Computed values

## ScPtIn5 (P4/mmm, no. 123)
r2SCAN meta-GGA results
DOS at the Fermi level (SOC included): 0.40 per eV per atom

## matlockite-type BaBrF (P4/nmm, no. 129)
r2SCAN and r2SCAN+rVV10 results
total (electronic + ionic) dielectric constant: 8.1

## Ca3PuN4 (P2/c, no. 13)
r2SCAN meta-GGA results
largest spin magnetic moment in an atom-centered sphere: 2.36 Bohr magnetons

## CaY5Ag6 (Cmmm)
r2SCAN meta-GGA results
bare conduction-electron plasma energy Ep: 4.40 eV
lowest principal unscreened plasma frequency: 4.17 eV
lowest volume plasmon energy Ep: 11.30 eV
−ε1/ε2 at 633 nm: 0.83
fraction of incident sunlight absorbed by an opaque specimen: 36 %
VLT (10 nm film): 56 %

## AgZn2InTe4 (I-42m, no. 121), (001) slab, half a layer of Zn termination above 2 Te, from the bulk band edges
HSE06 hybrid DFT results
surface ionization potential (IP): 5.31 eV

## Ni6Ga8Si (R-3)
r2SCAN meta-GGA results
elastic modulus c15: -5.2 GPa

## Ti3InC (Cmcm, no. 63)
r2SCAN meta-GGA results
plasma frequency: 3.37 eV
Fermi-surface rms average of vF: 3.08 ×10⁵ m/s
figure of merit ρ0λ: 14.2 ×10⁻¹⁶ Ω m²
smallest principal plasma frequency: 1.86 eV
largest intraband plasma frequency: 4.51 eV
ρ0λ along the best axis: 8.05 ×10⁻¹⁶ Ω m²

## TiMoGaC (P63mc)
r2SCAN meta-GGA results
minimum titanium–carbon bond distance d_min: 2.09 Å
minimum molybdenum–carbon bond distance d_min: 2.12 Å
minimum molybdenum–gallium bond distance d_min: 2.76 Å

## Au3Mg4 (I4/mmm, no. 139)
MS-B86bl results
remark: doubtful: it includes the strain energy of another functional's geometry
E_f: -0.49 eV per atom

## Sc2ZrNiCu2In3 (Amm2, no. 38)
r2SCAN meta-GGA results
L*: 78
a*: 2
color parameter b*: 5
chroma in the CIE L*a*b* colour space: 6

## GaIn4AsSb4 (R3m, no. 160), uniaxial [0001] strain of +1.5%
OFR2 results
D(E) averaged from about 0.2 eV below to about 0.2 eV above EF: 0.067 states/eV per atom

## alpha-SeO2
r2SCAN meta-GGA results
shear modulus G: 13 GPa
elastic modulus (E): 33 GPa

## Pb5MnS6 (C2/m, no. 12)
r2SCAN+rVV10 results
ΔE_hull: 35 meV per atom
cohesive energy per atom: 3.83 eV per atom
theoretical density: 7.19 g/cc
DFT+SOC formation energy: -0.611 eV per atom

## BaC8 (P6/mmm)
r2SCAN meta-GGA results
volume: 12.5 A^3/atom

## Ca2B2O5 (P21/c, no. 14), calculated at 300 K
r2SCAN meta-GGA results
frequency ω at which the normalized cumulative κL of 100 nm grains reaches 50%: 84 cm-1
frequency ω at which the normalized cumulative κL of 100 nm grains reaches 90%: 209 cm-1

## Ag5Y (P4/mmm, no. 123)
r2SCAN meta-GGA results
E_f: -0.10 eV per atom